{"formula": "hexagonal CaPtP", "sg": "P-6m2", "xc": "r2SCAN", "dNN(Pt–P) [Å]": 2.33, "dNN(Ca–Pt) [Å]": 3.15}
{"formula": "orthorhombic Y3Pd4Si4", "sg": "Immm", "xc": "r2SCAN", "Si–Si nearest-neighbor distance [Å]": 2.35, "dNN(Pd–Si) [Å]": 2.38, "dNN(Y–Pd) [Å]": 3.09, "dNN(Y–Si) [Å]": 3.11}
{"formula": "monoclinic La6Co2Ru", "sg": "C2/m", "xc": "r2SCAN", "dNN(La–Co) [Å]": 2.59, "dNN(La–Ru) [Å]": 2.80}
{"formula": "monoclinic NiVSe4", "sg": "Cm", "xc": "r²SCAN+rVV10", "dNN(Ni–Se) [Å]": 2.39, "dNN(V–Se) [Å]": 2.46}
{"formula": "monoclinic Rb3La2CeS6", "sg": "C2/m", "xc": "r²SCAN+rVV10", "dNN(Ce–S) [Å]": 2.88, "dNN(La–S) [Å]": 2.91, "dNN(Rb–S) [Å]": 3.35}
{"formula": "tetragonal TiTa2Ir9", "sg": "P4/mmm", "xc": "r2SCAN", "dNN(Ta–Ir) [Å]": 2.73, "Ir–Ir nearest-neighbor distance [Å]": 2.74, "dNN(Ti–Ir) [Å]": 2.74}
{"formula": "Y3Ni4B4C3", "sg": "I4/mmm", "xc": "r2SCAN", "dNN(B–C) [Å]": 1.49, "dNN(Ni–B) [Å]": 2.07, "dNN(Y–C) [Å]": 2.45}
{"formula": "tetragonal MgMnPd14", "sg": "P4/mmm", "xc": "r2SCAN", "dNN(Mn–Pd) [Å]": 2.75, "Pd–Pd nearest-neighbor distance [Å]": 2.75, "dNN(Mg–Pd) [Å]": 2.76}
{"formula": "rhombohedral VMoMnFeAl", "sg": "R3m", "xc": "r2SCAN", "dNN(V–Mn) [Å]": 2.56, "dNN(Mn–Fe) [Å]": 2.58, "dNN(Mo–Fe) [Å]": 2.58, "dNN(Fe–Al) [Å]": 2.59}
{"formula": "C12H12CdN4O5S", "sg": "P-1", "xc": "r²SCAN+rVV10", "dNN(C–S) [Å]": 1.72, "dNN(Cd–N) [Å]": 2.27}
{"formula": "alpha'-Sr2SiO4", "sg": "Pnma", "xc": "r2SCAN", "dNN(Si–O) [Å]": 1.62, "dNN(Sr–O) [Å]": 2.39}
{"formula": "cubic Th (thorium)", "sg": "Fm-3m", "xc": "r2SCAN", "Th–Th nearest-neighbor distance [Å]": 3.56}